{"compound": "ErMnNi4", "space_group": "F-43m", "method": "DFT-r2SCAN", "convex hull distance ΔE_hull [meV per atom]": 8, "N(EF) [per eV per atom]": 0.82, "bare linear specific-heat coefficient γb [mJ/(mol K²)]": 11.52, "density ρ [g/cm^3]": 9.48, "total moment (4f moments not included) [μB per formula unit]": 5.62}
{"compound": "ScZrRuPd", "space_group": "F-43m", "method": "DFT-r2SCAN", "convex hull distance ΔE_hull [meV per atom]": 94, "cohesive energy per atom [eV per atom]": 5.75, "N(EF) [per eV per atom]": 0.69, "bare linear specific-heat coefficient γb [mJ/(mol K²)]": 6.52, "density ρ [g/cm^3]": 8.16}
{"compound": "Mn2Co6C", "space_group": "Fm-3m", "method": "DFT-r2SCAN", "convex hull distance ΔE_hull [meV per atom]": 180, "cohesive energy per atom [eV per atom]": 4.64, "N(EF) [per eV per atom]": 1.16, "bare linear specific-heat coefficient γb [mJ/(mol K²)]": 24.57, "density ρ [g/cm^3]": 8.24}
{"compound": "K3NaU2Te6", "space_group": "C2/m", "method": "r2SCAN+rVV10", "convex hull distance ΔE_hull [meV per atom]": 0.0, "cohesive energy per atom [eV per atom]": 3.79, "N(EF) [per eV per atom]": 0.19, "bare linear specific-heat coefficient γb [mJ/(mol K²)]": 5.4, "density ρ [g/cm^3]": 5.32, "E_form (SOC) [eV per atom]": -1.213}
{"compound": "Ca2Ru2Si2B", "space_group": "C2/m", "method": "DFT-r2SCAN", "convex hull distance ΔE_hull [meV per atom]": 31, "cohesive energy per atom [eV per atom]": 5.27, "N(EF) [per eV per atom]": 0.31, "bare linear specific-heat coefficient γb [mJ/(mol K²)]": 5.18, "density ρ [g/cm^3]": 4.66}
{"compound": "RuRhSb6", "space_group": "C2/m", "method": "r2SCAN+rVV10", "convex hull distance ΔE_hull [meV per atom]": 34, "cohesive energy per atom [eV per atom]": 3.96, "N(EF) [per eV per atom]": 0.43, "bare linear specific-heat coefficient γb [mJ/(mol K²)]": 8.16, "density ρ [g/cm^3]": 7.77, "E_form (SOC) [eV per atom]": -0.293}
{"compound": "Gd2Co2Br", "space_group": "P-6m2", "method": "DFT-r2SCAN", "convex hull distance ΔE_hull [meV per atom]": 0.0, "cohesive energy per atom [eV per atom]": 4.46, "N(EF) [per eV per atom]": 1.09, "bare linear specific-heat coefficient γb [mJ/(mol K²)]": 12.90, "density ρ [g/cm^3]": 7.60}
{"compound": "Hf4AlC2S", "space_group": "P-6m2", "method": "DFT-r2SCAN", "convex hull distance ΔE_hull [meV per atom]": 11, "cohesive energy per atom [eV per atom]": 7.03, "N(EF) [per eV per atom]": 0.19, "bare linear specific-heat coefficient γb [mJ/(mol K²)]": 3.68, "density ρ [g/cm^3]": 10.53, "E_form (SOC) [eV per atom]": -1.130}
{"compound": "Ra3Am2O7", "space_group": "I4/mmm", "method": "DFT-r2SCAN", "convex hull distance ΔE_hull [meV per atom]": 4, "cohesive energy per atom [eV per atom]": 5.35, "N(EF) [per eV per atom]": 0.16, "bare linear specific-heat coefficient γb [mJ/(mol K²)]": 4.6, "density ρ [g/cm^3]": 9.51, "E_form (SOC) [eV per atom]": -3.012}
{"compound": "Au4SnGe2", "space_group": "C2/m", "method": "DFT-r2SCAN", "convex hull distance ΔE_hull [meV per atom]": 93, "cohesive energy per atom [eV per atom]": 3.47, "N(EF) [per eV per atom]": 0.34, "bare linear specific-heat coefficient γb [mJ/(mol K²)]": 5.67, "density ρ [g/cm^3]": 12.03, "E_form (SOC) [eV per atom]": 0.049}
{"compound": "La2Cu5Zn12", "space_group": "R-3m", "method": "DFT-r2SCAN", "convex hull distance ΔE_hull [meV per atom]": 20, "cohesive energy per atom [eV per atom]": 2.63, "N(EF) [per eV per atom]": 0.39, "bare linear specific-heat coefficient γb [mJ/(mol K²)]": 17.3, "density ρ [g/cm^3]": 7.74}
{"compound": "TiV6Mo3", "space_group": "P2_1/m", "method": "DFT-r2SCAN", "convex hull distance ΔE_hull [meV per atom]": 29, "cohesive energy per atom [eV per atom]": 5.03, "N(EF) [per eV per atom]": 1.03, "bare linear specific-heat coefficient γb [mJ/(mol K²)]": 24.2, "density ρ [g/cm^3]": 7.44}